Computed values

M08-HX gives Sr2TeSe2 (I4/mmm, No. 139) (under 1 GPa) a calculated minimum direct band gap of 4.503 eV.